Calculated properties

We ran r²SCAN+rVV10 on ZrOTe (P4/nmm) and found that its shear modulus G is 38 GPa and its elastic modulus is 92 GPa.